Computed values

Al₈V (I4/mmm) / DFT-r2SCAN / states at the Fermi level per eV per atom of its element (V 3d) 1.27 / states at the Fermi level per eV per atom of its element (Al 3p) 0.25
Al₂La₃Sr (Pmc2₁) / DFT-r2SCAN / states at the Fermi level per eV per atom of its element (Sr 4d) 0.33 / states at the Fermi level per eV per atom of its element (La 5d) 1.19 / states at the Fermi level per eV per atom of its element (La 4f) 0.11 / states at the Fermi level per eV per atom of its element (Al 3p) 0.38
AlMoV₃ (P1̄) / DFT-r2SCAN / states at the Fermi level per eV per atom of its element (V 3d) 0.94 / states at the Fermi level per eV per atom of its element (Mo 4d) 0.40 / states at the Fermi level per eV per atom of its element (Al 3p) 0.23
Rh₂GeBi (Pmc2₁) / DFT-r2SCAN / states at the Fermi level per eV per atom of its element (Rh 4d) 0.19 / states at the Fermi level per eV per atom of its element (Ge 4s) 0.021 / states at the Fermi level per eV per atom of its element (Ge 4p) 0.14 / states at the Fermi level per eV per atom of its element (Bi 6s) 0.021 / states at the Fermi level per eV per atom of its element (Bi 6p) 0.12
GaV₃CN (P3̄m1) / DFT-r2SCAN / states at the Fermi level per eV per atom of its element (V 3d) 0.90 / states at the Fermi level per eV per atom of its element (Ga 4s) 0.011 / states at the Fermi level per eV per atom of its element (Ga 4p) 0.092 / states at the Fermi level per eV per atom of its element (C 2p) 0.069 / states at the Fermi level per eV per atom of its element (N 2p) 0.099
RhY₆Se₃S₂ (C2/m) / DFT-r2SCAN / states at the Fermi level per eV per atom of its element (Y 4d) 0.61 / states at the Fermi level per eV per atom of its element (Rh 4d) 0.17 / states at the Fermi level per eV per atom of its element (Se 4p) 0.075 / states at the Fermi level per eV per atom of its element (S 3p) 0.049
Y2MgHfN (P4/mmm) / DFT-r2SCAN / states at the Fermi level per eV per atom of its element (Y 4d) 0.97 / states at the Fermi level per eV per atom of its element (Hf 5d) 1.35 / states at the Fermi level per eV per atom of its element (N 2p) 0.063
Ga₄Ru₅Ti (P4/mmm) / DFT-r2SCAN / states at the Fermi level per eV per atom of its element (Ti 3d) 0.28 / states at the Fermi level per eV per atom of its element (Ru 4d) 1.20 / states at the Fermi level per eV per atom of its element (Ga 4s) 0.009 / states at the Fermi level per eV per atom of its element (Ga 4p) 0.14
AlPd₉V₂ (P4/mmm) / DFT-r2SCAN / states at the Fermi level per eV per atom of its element (V 3d) 1.15 / states at the Fermi level per eV per atom of its element (Pd 4d) 0.41 / states at the Fermi level per eV per atom of its element (Al 3p) 0.14
Mn₃LaCa₂O₉ (Pnma) / r2SCAN+U / states at the Fermi level per eV per atom of its element (Ca 3d) 0.006 / states at the Fermi level per eV per atom of its element (La 5d) 0.006 / states at the Fermi level per eV per atom of its element (La 4f) 0.002 / states at the Fermi level per eV per atom of its element (Mn 3d) 0.35 / states at the Fermi level per eV per atom of its element (O 2p) 0.076
TiRuRhPt (Pmmm) / DFT-r2SCAN / states at the Fermi level per eV per atom of its element (Ti 3d) 0.57 / states at the Fermi level per eV per atom of its element (Ru 4d) 1.30 / states at the Fermi level per eV per atom of its element (Rh 4d) 0.59 / states at the Fermi level per eV per atom of its element (Pt 5d) 0.32
InPt₃Mg₂La₃ (Amm2) / DFT-r2SCAN / states at the Fermi level per eV per atom of its element (La 5d) 0.93 / states at the Fermi level per eV per atom of its element (La 4f) 0.13 / states at the Fermi level per eV per atom of its element (Pt 5d) 0.17 / states at the Fermi level per eV per atom of its element (In 5s) 0.050 / states at the Fermi level per eV per atom of its element (In 5p) 0.93
Au₂IrCoLa₆ (P2₁/c) / DFT-r2SCAN / states at the Fermi level per eV per atom of its element (La 5d) 1.13 / states at the Fermi level per eV per atom of its element (La 4f) 0.11 / states at the Fermi level per eV per atom of its element (Co 3d) 0.38 / states at the Fermi level per eV per atom of its element (Ir 5d) 0.18 / states at the Fermi level per eV per atom of its element (Au 5d) 0.046
Ni₂GdP₂ (I4/mmm) / DFT-r2SCAN / states at the Fermi level per eV per atom of its element (Gd 5d) 0.28 / states at the Fermi level per eV per atom of its element (Gd 4f) 0.047 / states at the Fermi level per eV per atom of its element (Ni 3d) 0.37 / states at the Fermi level per eV per atom of its element (P 3p) 0.18
ZrMg₁₄Y (P6̄m2) / DFT-r2SCAN / states at the Fermi level per eV per atom of its element (Y 4d) 2.03 / states at the Fermi level per eV per atom of its element (Zr 4d) 1.96
AgAuTe2Se2 (P2/c) / r2SCAN+rVV10 / states at the Fermi level per eV per atom of its element (Ag 4d) 0.020 / states at the Fermi level per eV per atom of its element (Au 5d) 0.024 / states at the Fermi level per eV per atom of its element (Te 5s) 0.001 / states at the Fermi level per eV per atom of its element (Te 5p) 0.062 / states at the Fermi level per eV per atom of its element (Se 4p) 0.052
RhFe₅Ta₆ (Immm) / DFT-r2SCAN / states at the Fermi level per eV per atom of its element (Ta 5d) 0.67 / states at the Fermi level per eV per atom of its element (Fe 3d) 0.48 / states at the Fermi level per eV per atom of its element (Rh 4d) 0.33
Cu₃Ca₅ (I4/mcm) / DFT-r2SCAN / states at the Fermi level per eV per atom of its element (Ca 3d) 0.49 / states at the Fermi level per eV per atom of its element (Cu 3d) 0.050
CaRhO3 (P21/m) / DFT-r2SCAN / states at the Fermi level per eV per atom of its element (Ca 3d) 0.016 / states at the Fermi level per eV per atom of its element (Rh 4d) 0.54 / states at the Fermi level per eV per atom of its element (O 2p) 0.14
Sc3Ni2Ga7 (Cmmm) / DFT-r2SCAN / states at the Fermi level per eV per atom of its element (Sc 3d) 0.71 / states at the Fermi level per eV per atom of its element (Ni 3d) 0.47 / states at the Fermi level per eV per atom of its element (Ga 4s) 0.029 / states at the Fermi level per eV per atom of its element (Ga 4p) 0.27
Ga₃Au₅Sr₂ (Ibam) / DFT-r2SCAN / states at the Fermi level per eV per atom of its element (Sr 4d) 0.40 / states at the Fermi level per eV per atom of its element (Au 5d) 0.084 / states at the Fermi level per eV per atom of its element (Ga 4s) 0.067 / states at the Fermi level per eV per atom of its element (Ga 4p) 0.57
CsSrC₂O₆ (C2/c) / DFT-r2SCAN / states at the Fermi level per eV per atom of its element (Sr 4d) 0.086 / states at the Fermi level per eV per atom of its element (C 2p) 0.001 / states at the Fermi level per eV per atom of its element (O 2p) 0.73
HfCr6Ga6 (Imm2) / DFT-r2SCAN / states at the Fermi level per eV per atom of its element (Hf 5d) 0.50 / states at the Fermi level per eV per atom of its element (Cr 3d) 0.55 / states at the Fermi level per eV per atom of its element (Ga 4s) 0.050 / states at the Fermi level per eV per atom of its element (Ga 4p) 0.21
Sr3Ti2TaO9 (P-3m1) / r2SCAN+U / states at the Fermi level per eV per atom of its element (Sr 4d) 0.019 / states at the Fermi level per eV per atom of its element (Ti 3d) 0.93 / states at the Fermi level per eV per atom of its element (Ta 5d) 0.31 / states at the Fermi level per eV per atom of its element (O 2p) 0.017
SnFe₃ (Pm3̄m) / DFT-r2SCAN / states at the Fermi level per eV per atom of its element (Fe 3d) 0.36 / states at the Fermi level per eV per atom of its element (Sn 5s) 0.038 / states at the Fermi level per eV per atom of its element (Sn 5p) 0.28
AgPt₂Zr (P4/mmm) / DFT-r2SCAN / states at the Fermi level per eV per atom of its element (Zr 4d) 0.39 / states at the Fermi level per eV per atom of its element (Pt 5d) 0.12 / states at the Fermi level per eV per atom of its element (Ag 4d) 0.018
Ba2Ir2In (C2/c) / DFT-r2SCAN / states at the Fermi level per eV per atom of its element (Ba 5d) 0.24 / states at the Fermi level per eV per atom of its element (Ir 5d) 0.42 / states at the Fermi level per eV per atom of its element (In 5s) 0.044 / states at the Fermi level per eV per atom of its element (In 5p) 0.58
Sn₃Ni₂Sr₃ (C2/m) / DFT-r2SCAN / states at the Fermi level per eV per atom of its element (Sr 4d) 0.29 / states at the Fermi level per eV per atom of its element (Ni 3d) 0.64 / states at the Fermi level per eV per atom of its element (Sn 5s) 0.041 / states at the Fermi level per eV per atom of its element (Sn 5p) 0.59
AlCuSe₂ (R3m) / DFT-r2SCAN / states at the Fermi level per eV per atom of its element (Cu 3d) 0.066 / states at the Fermi level per eV per atom of its element (Al 3p) 0.010 / states at the Fermi level per eV per atom of its element (Se 4p) 0.037
ordered Ag₃In₀.₅Ga₀.₅ (P4/mmm) / DFT-r2SCAN / states at the Fermi level per eV per atom of its element (Ag 4d) 0.050 / states at the Fermi level per eV per atom of its element (In 5s) 0.11 / states at the Fermi level per eV per atom of its element (In 5p) 0.50 / states at the Fermi level per eV per atom of its element (Ga 4s) 0.11 / states at the Fermi level per eV per atom of its element (Ga 4p) 0.57
ordered BaAu₂Ge₀.₅Si₁.₅ (P4̄m2) / DFT-r2SCAN / states at the Fermi level per eV per atom of its element (Ba 5d) 0.43 / states at the Fermi level per eV per atom of its element (Au 5d) 0.14 / states at the Fermi level per eV per atom of its element (Ge 4s) 0.095 / states at the Fermi level per eV per atom of its element (Ge 4p) 0.40 / states at the Fermi level per eV per atom of its element (Si 3p) 0.57
CaAl2Ge2 (P63/mmc) / DFT-r2SCAN / states at the Fermi level per eV per atom of its element (Ca 3d) 0.096 / states at the Fermi level per eV per atom of its element (Al 3p) 0.039 / states at the Fermi level per eV per atom of its element (Ge 4s) 0.014 / states at the Fermi level per eV per atom of its element (Ge 4p) 0.13